{"formula": "Ge₂SiN₄", "sg": "Pm", "xc": "PBEsol", "cell volume V [Å³]": 163.9, "number of formula units Z": 2}
{"formula": "FeNiAl₂", "sg": "P4/mmm", "xc": "LDA", "volume of the conventional unit cell [Å³]": 45.02, "number of formula units Z": 1}
{"formula": "CaAg₂NiF₆", "sg": "Pmmn", "xc": "r2SCAN+U", "cell volume V [Å³]": 291.4, "number of formula units Z": 2}
{"formula": "MgNi₃O₇", "sg": "R3̄", "xc": "r2SCAN+U", "unit-cell volume (hexagonal axes, Z = 6) [Å³]": 674.5}
{"formula": "MnRu₁₅Al₄", "sg": "P4/mmm", "xc": "PBE", "unit cell volume [Å³]": 277.0, "number of atoms in the cell": 20}
{"formula": "rutile GeO₂", "xc": "PBE", "volume of the unit cell (6 atoms) [Å³]": 58.72, "volume per atom [Å³]": 9.787}
{"formula": "Hf₃PdNi₂Al₃", "sg": "P6̄2m", "xc": "PET-OMat-S (machine-learned potential)", "unit cell volume [Å³]": 147.1, "number of atoms in the cell": 9}
{"formula": "NiNb₂O₆", "sg": "P4̄2₁m", "xc": "MACE-MPA-0 (machine-learned potential)", "cell volume (Z = 2) [Å³]": 215.2, "volume per atom [Å³]": 11.96}
{"formula": "BaPb2Zr3O9", "sg": "Amm2", "xc": "PBE", "unit cell volume (Z = 2) [Å³]": 454.8}
{"formula": "CrTiVS₄", "sg": "Cm", "xc": "r2SCAN", "unit cell volume (Z = 2) [Å³]": 239.0, "volume per atom [Å³]": 17.07}
{"formula": "RuZr₅N₅", "sg": "C2/m", "xc": "PBEsol", "unit-cell volume [Å³]": 275.1, "number of formula units Z": 2}
{"formula": "GaBN2", "sg": "P3m1", "xc": "rMS-RPBEl", "unit-cell volume (4 atoms) [Å³]": 34.82}
{"formula": "KAgZn₃S₄", "sg": "Cm", "xc": "PBEsol", "cell volume V [Å³]": 379.4, "number of atoms in the cell": 18}
{"formula": "SnS₂", "sg": "Ibam", "xc": "rev-vdW-DF2", "unit cell volume [Å³]": 350.6, "number of formula units Z": 4}
{"formula": "Al₂Si₂S₃O₃", "sg": "P1", "xc": "r2SCAN", "unit cell volume (10 atoms) [Å³]": 143.9}
{"formula": "Cu6MgGe", "sg": "Amm2", "xc": "PET-OMat-S (machine-learned potential)", "volume of the conventional unit cell (48 atoms) [Å³]": 623.0, "volume per atom [Å³]": 12.98}